Q: What does r2SCAN meta-GGA give for Ca3Pt2Au (P4/mmm)?
A: The average Bader charge of Ca is 1.38 e, the average Bader charge of Pt is -1.47 e and the average Bader charge of Au is -1.18 e.

Q: What does r²SCAN+rVV10 give for C16H15N (P21)?
A: The average Bader charge of C is 0.02 e, the average Bader charge of H is 0.07 e and the average Bader charge of N is -1.33 e.

Q: What does r2SCAN meta-GGA give for LaYCuSi3 (Fmmm)?
A: The average Bader charge of La is 1.43 e, the average Bader charge of Y is 1.66 e, the average Bader charge of Cu is -0.66 e and the average Bader charge of Si is -0.81 e.

Q: What does r2SCAN meta-GGA give for HfPt9Sn2 (P4/mmm)?
A: The average Bader charge of Hf is 2.02 e, the average Bader charge of Pt is -0.49 e and the average Bader charge of Sn is 1.21 e.

Q: What does r2SCAN meta-GGA give for TaOs3Be8 (P3m1)?
A: The average Bader charge of Ta is 1.06 e, the average Bader charge of Os is -3.40 e and the average Bader charge of Be is 1.39 e.

Q: What does r²SCAN+rVV10 give for C12H14N2O2S2 (P-1)?
A: The average Bader charge of C is 0.26 e, the average Bader charge of H is 0.12 e, the average Bader charge of O is -1.20 e, the average Bader charge of N is -1.30 e and the average Bader charge of S is 0.09 e.

Task: estimate the r2SCAN meta-GGA result for LaYPdAu (Amm2).
Answer: average Bader charge of La 1.45 e, average Bader charge of Y 1.67 e, average Bader charge of Pd -1.49 e and average Bader charge of Au -1.63 e

Q: What does r2SCAN meta-GGA give for CoNiPd2 (P-1)?
A: The average Bader charge of Co is 0.43 e, the average Bader charge of Ni is 0.16 e and the average Bader charge of Pd is -0.30 e.

Task: estimate the r²SCAN+rVV10 result for C4H4N6O7 (P-1).
Answer: average Bader charge of C 0.53 e, average Bader charge of H 0.11 e, average Bader charge of O -0.54 e and average Bader charge of N 0.20 e

Q: What does r2SCAN meta-GGA give for ZrGeAs (Pnma)?
A: The average Bader charge of Zr is 1.62 e, the average Bader charge of Ge is -0.52 e and the average Bader charge of As is -1.10 e.

Q: What does r²SCAN+rVV10 give for C15H16N2O3S (P-1)?
A: The average Bader charge of C is 0.12 e, the average Bader charge of H is 0.12 e, the average Bader charge of O is -1.35 e, the average Bader charge of N is -1.39 e and the average Bader charge of S is 3.18 e.

Task: estimate the r2SCAN meta-GGA result for ErAu2 (I4/mmm).
Answer: average Bader charge of Er 1.73 e and average Bader charge of Au -0.87 e